Computed values

Task: estimate the RPBE result for A-type Y2O3 in P-3m1.
Answer: unit cell volume 70.77 Å³ and number of atoms in the cell 5

Q: What does DFT-PBE give for WMoN2 in P-6m2, #187?
A: The unit cell volume is 81.34 Å³ and the number of formula units Z is 2.

Q: What does DFT-r2SCAN give for SrPtAl2 in R-3m, #166?
A: The unit cell volume (hexagonal axes, Z = 3) is 276.4 Å³.

Q: What does r2SCAN+rVV10 give for CsAcMnTe3 in P21/m?
A: The unit cell volume (Z = 2) is 511.2 Å³.

Q: What does optB88-vdW give for moncheite (platinum ditelluride)?
A: The unit cell volume (Z = 1) is 77.55 Å³.

Q: What does DFT-PBEsol give for KIrTe2 in P-3m1, #164?
A: The unit cell volume (Z = 1) is 110.6 Å³ and the volume per atom is 27.66 Å³.

Q: What does DFT-r2SCAN give for RbAsCl4 in C2, #5?
A: The unit cell volume (Z = 2) is 394.0 Å³ and the volume per atom is 32.83 Å³.

Q: What does PBEsol+D3(BJ) give for beta-B2O3 in Cmc21?
A: The unit cell volume is 147.9 Å³ and the number of atoms in the cell is 20.

Q: What does r2SCAN+rVV10 give for cadmium hydroxide bromide in P21/c, #14?
A: The unit cell volume (16 atoms) is 282.6 Å³.

Q: What does DFT-PBE give for Tl4GaCl5 in R-3m, #166?
A: The unit cell volume (hexagonal axes, Z = 3) is 1003 Å³ and the volume per atom is 33.44 Å³.

Q: What does optB88-vdW give for Mg5S3Se2 in R3m, #160?
A: The unit cell volume (hexagonal axes) is 744.5 Å³, the number of formula units Z is 3 and the volume per atom is 24.82 Å³.

Task: estimate the DFT-r2SCAN result for Mg2Zn2Al in P4/mbm, #127.
Answer: unit cell volume (10 atoms) 180.8 Å³

Task: estimate the DFT-r2SCAN result for Fe5Co6Ga in Cmmm.
Answer: unit cell volume (Z = 2) 275.5 Å³

Task: estimate the r2SCAN+rVV10 result for CsAgCd2Te3 in P42/mmc, #131.
Answer: unit cell volume 511.1 Å³ and number of formula units Z 2

Q: What does SG4 give for Zn2SeTe in P3m1, #156?
A: The unit cell volume is 200.8 Å³ and the number of formula units Z is 2.

Q: What does r2SCANh give for Ga15TiSn7IrO40 in P1, #1?
A: The unit cell volume is 759.0 Å³ and the number of atoms in the cell is 64.

Q: What does r2SCAN+rVV10 give for Ba3InCmS6 in R-3c, #167?
A: The unit cell volume (hexagonal axes) is 1767 Å³ and the number of atoms in the cell is 66.

Task: estimate the PET-OMat-S (machine-learned potential) result for GeSc2Se2Te2 in F222, #22.
Answer: unit cell volume (Z = 4) 753.1 Å³ and volume per atom 26.90 Å³

Task: estimate the r2SCAN+D3(BJ)-ATM result for Cu7Al in Fm-3m, #225.
Answer: unit cell volume 372.7 Å³ and number of formula units Z 4

Q: What does SG4 give for BaCa2SnO in P4/mmm?
A: The unit cell volume (5 atoms) is 127.3 Å³.

Task: estimate the DFT-PBEsol result for silver gallium disulfide in R3m, #160.
Answer: unit cell volume (hexagonal axes, 12 atoms) 222.7 Å³

Task: estimate the DFT-HSE06 result for MgRuGa in Amm2, #38.
Answer: unit cell volume (Z = 4) 176.5 Å³ and volume per atom 14.70 Å³

Task: estimate the PET-OMat-S (machine-learned potential) result for SnZn2SeTe2 in P-3m1.
Answer: unit cell volume 149.9 Å³ and number of formula units Z 1

Task: estimate the DFT (LDA) result for Cs2ZnSnTe4 in I-42m, #121.
Answer: unit cell volume 568.6 Å³, number of formula units Z 2 and volume per atom 35.54 Å³

Q: What does PET-OMat-S (machine-learned potential) give for Sc2LaAl9 in R-3m, #166?
A: The unit cell volume (hexagonal axes) is 685.5 Å³ and the number of atoms in the cell is 36.

Q: What does DFT-r2SCAN give for Cu3RhF8 in C222, #21?
A: The unit cell volume is 313.2 Å³ and the number of formula units Z is 2.

Q: What does r2SCAN+rVV10 give for C4H4O2 in P21?
A: The unit cell volume is 186.9 Å³ and the number of atoms in the cell is 20.

Task: estimate the BEEF-vdW result for BiSF in P63mc.
Answer: unit cell volume (Z = 2) 138.1 Å³ and volume per atom 23.02 Å³

Task: estimate the PET-OMat-S (machine-learned potential) result for Al2PSb in R3m, #160.
Answer: unit cell volume (hexagonal axes) 303.3 Å³, number of formula units Z 3 and volume per atom 25.27 Å³

Task: estimate the DFT-PBEsol result for CuPtSb in F-43m, #216.
Answer: unit cell volume (Z = 4) 223.0 Å³ and volume per atom 18.58 Å³

Task: estimate the DFT (LDA) result for Mg2SSe in P-4m2, #115.
Answer: unit cell volume 94.11 Å³ and number of atoms in the cell 4

Q: What does DFT-r2SCAN give for MgSnF6 in R-3?
A: The unit cell volume (hexagonal axes, 24 atoms) is 320.9 Å³.